First-principles data

KMnBi (P4/nmm) was studied in r2SCAN+rVV10 and HSE06, where its maximum polar-mode LO frequency ωLO equals 184 cm^-1.
Measurements on ZnO (P63mc) find a zone-centre LO phonon of 17.4 THz. Within r2SCAN, zinc(II) oxide (R3m) is found to have a maximum polar-mode LO frequency ωLO of 564 cm^-1.